With r2SCAN meta-GGA, we obtain for CrCu₂Mg₂NaO₁₆V₄ (C2/m) a unit cell volume (Z = 2) of 576.2 Å³.
Calculations on PbS₄TeZn₄ (R3m) with HSE06 hybrid DFT yield a unit cell volume (hexagonal axes, Z = 3) of 727.1 Å³ and a volume per atom of 24.24 Å³.
Calculations on pyrochlore Hf₂La₂O₇ (Fd3̄m) with DFT (PBE) yield a unit cell volume (Z = 8) of 1273 Å³.
Calculations on BiAlTe (R-3m) with r²SCAN+D4 yield a unit cell volume (hexagonal axes, Z = 6) of 624.6 Å³ and a volume per atom of 34.70 Å³.
Calculations on Ca2Cu2PAs (P-6m2) with r2SCAN meta-GGA yield a unit cell volume of 114.5 Å³ and a number of formula units Z of 1.
With mBEEF, we obtain for BaCsP (P4/nmm) a unit cell volume of 261.5 Å³, a number of formula units Z of 2 and a volume per atom of 43.58 Å³.
Calculations on Cl₆FeMo (R3) with r²SCAN+U+rVV10 yield a unit cell volume (hexagonal axes) of 1062 Å³, a number of atoms in the cell of 48 and a volume per atom of 22.13 Å³.
With MACE-MPA-0 (machine-learned potential), we obtain for SnBi (Cmce) a unit cell volume of 484.0 Å³ and a number of atoms in the cell of 16.
Calculations on Fr₂NpO₄ (I4/mmm) with r²SCAN+U yield a unit cell volume (Z = 2) of 300.7 Å³.
With PBE+D3(BJ), we obtain for HfZrBr3Cl3 (P31m) a unit cell volume of 228.7 Å³, a number of formula units Z of 1 and a volume per atom of 28.59 Å³.
Calculations on CaEuPb2 (P4/mmm) with r2SCAN meta-GGA yield a unit cell volume of 121.5 Å³, a number of atoms in the cell of 4 and a volume per atom of 30.37 Å³.
Calculations on MnRhAs (Pnma) with r2SCAN meta-GGA yield a unit cell volume (Z = 4) of 181.0 Å³.